Simulation summary

compound	space group	functional	result
ZrCoNiZn	F-43m	MS-B86bl	unit cell volume 219.2 Å³; number of atoms in the cell 16
Ag3LaAs2	P-3m1	LDA	unit cell volume 117.2 Å³; number of formula units Z 1; volume per atom 19.53 Å³
TaNb3Se8	P2/m	PBEsol	volume of the conventional unit cell (12 atoms) 255.5 Å³; volume per atom 21.29 Å³
RuWO5	C2/c	r²SCAN	cell volume V 344.9 Å³; number of formula units Z 4; volume per atom 12.32 Å³
NiTeO	P4/nmm	r²SCAN	volume of the conventional unit cell 106.5 Å³; number of atoms in the cell 6; volume per atom 17.75 Å³
BeIn2GeSb4	I-4	r²SCAN	unit-cell volume (16 atoms) 478.2 Å³
eta-Ta2N3	-	r²SCAN	volume of the conventional unit cell (Z = 4) 199.0 Å³; volume per atom 9.950 Å³
FeB4	Pnnm	HISS	unit-cell volume 69.25 Å³; number of formula units Z 2; volume per atom 6.925 Å³
IrAg	P-6m2	r²SCAN	unit-cell volume 31.14 Å³; number of formula units Z 1; volume per atom 15.57 Å³
Tc2N3F3	C2	rev-vdW-DF2	conventional cell volume (16 atoms) 199.4 Å³
zinc-blende SiGe	F-43m	PBEsol	conventional cell volume 170.0 Å³; number of formula units Z 4
CsPa2As3	P-3m1	PBE	unit cell volume 180.1 Å³; number of formula units Z 1
Co6HfSi4	P-6m2	PBEsol	cell volume 126.7 Å³; number of formula units Z 1; volume per atom 11.52 Å³
TaTiSi2	Pmmm	PET-OMat-S (machine-learned potential)	unit cell volume 61.20 Å³; number of atoms in the cell 4; volume per atom 15.30 Å³
Sc2Au3In2	R-3m	HSE06	cell volume V (hexagonal axes) 448.4 Å³; number of atoms in the cell 21; volume per atom 21.35 Å³
Hf2CrSi2	P4/mbm	LDA	volume of the unit cell (10 atoms) 152.7 Å³